Task: estimate the DFT-r2SCAN result for CsNiHfS3 (space group Cmcm).
Answer: total spin moment per formula unit 1.00 μB

Task: estimate the DD-RSH-CAM result for InSnCrCl6 (space group P3) (remark: another spin order may be lower).
Answer: total spin moment per formula unit 3.00 μB